Simulation summary

Compound; Space group; Case; Functional; Remark; Result
HfS; P63/mmc; -; r²SCAN; -; "mean atoms-in-molecules (AIM) charge on Hf 1.54 e; mean atoms-in-molecules (AIM) charge on S -1.54 e"
cubic yttrium oxyfluoride; F-43m, #216; (1 1 0) surface plane, top layer YOF, then YOF; r²SCAN; -; calculated band gap energy at the crystal face 4.55 eV
Ba2Rh; Fm-3m; -; optPBE-vdW; without LO-TO splitting; highest Γ-point phonon frequency 88 cm-1
lanthanum-silicon-oxygen glass (18.2 at.% La, 18.2 at.% Si and 63.6 at.% O); -; electrons trapped by the film itself, averaged over sites; HSE; "this method missed its lab check; a learned potential made the glass; often inside a band"; "ε_vert(-1→-2) − E_VBM 6.43 eV; energy separation from the vertical -1 → -2 level up to the conduction band edge -0.49 eV"
Sr3CaMnO6; R-3c, #167; 600 K; r²SCAN+U; -; "lattice thermal conductivity 3.4 W m⁻¹ K⁻¹; isotopically pure κ_ph 3.4 W m⁻¹ K⁻¹; κ_lat (grain size 100 nm) 2.8 W m⁻¹ K⁻¹; lattice thermal diffusivity 1.2 mm²/s; isochoric heat capacity per unit volume 2.84 MJ/(m³ K); heat-capacity-weighted anharmonic linewidth (% of frequency) 3.3"
Ni2Si3; P63/mmc; (0001) surface, ending in half a plane of Si over Ni; r²SCAN; -; average surface stress (f_xx + f_yy)/2 (positive in tension) -1.0 N/m
t-hafnium oxide; -; valence-band holes; HSE06+SOC; -; "(PF/τ)_max (300 K) 54 ×10¹⁰ W/(m K² s); (PF/τ)_max (600 K) 95 ×10¹⁰ W/(m K² s); (PF/τ)_max (900 K) 120 ×10¹⁰ W/(m K² s)"
MoSi2-type Ti2Pd; I4/mmm, #139; Ti(2p) photoemission peak, reference: titanium, in space group 194; r²SCAN; -; "Fermi-level-referenced binding energy (BE) 453.94 eV; core-level ΔE_b 0.14 eV; initial-state contribution to the binding energy shift 0.13 eV; final-state screening contribution to the chemical shift 0.01 eV"
Cu2ZnAlSe4; I-42m, #121; -; r²SCAN; -; compression modulus 70 GPa
MgHg3S4; P3m1; +6.75% shear strain between [1-100] and [0001]; MACE-MPA-0 (machine-learned potential); -; "strain energy 4.544 meV atom⁻¹; shear stress τ 0.845 GPa"
KSb2; C2/m, #12; 300 K; r²SCAN+rVV10; -; "50% thermal conductivity accumulation frequency 33 cm-1; 90% thermal conductivity accumulation frequency 89 cm-1"
C24H22N4O6; P-1, #2; -; r²SCAN+rVV10 shifted to the HSE06 gap; -; "n (λ = 589 nm, E at 48° to b) 1.63; 589 nm index of refraction with vibration direction approximately normal to (100) 1.86; refractive index at 589 nm at 25° to the c axis 2.51"
Tb2Cu2In; P4/mbm, #127; -; r²SCAN; -; "free-carrier plasma frequency 3.68 eV; root-mean-square Fermi velocity 3.79 ×10⁵ m/s; ρ·λ 15.0 ×10⁻¹⁶ Ω m²; lowest free-carrier plasma energy 3.08 eV; maximum plasma energy ħω_p 4.65 eV; ρλ product along the best axis 10.4 ×10⁻¹⁶ Ω m²"
CuCdAlTe3; Cm; F on Te's site, site 2a at 0.83 0 0.61, in the growth that favours it most; r²SCAN+rVV10 with HSE06 band edges; -; formation energy with the Fermi level at midgap 2.42 eV
Ti7Bi; I4/mmm, #139; +3% biaxial strain parallel to (110); r²SCAN; -; mean atomic volume 19.0 Å³/atom
Gd6NiTe2; P-62m, #189; -; r²SCAN+rVV10; -; DOS at E_F with SOC 0.63 per eV per atom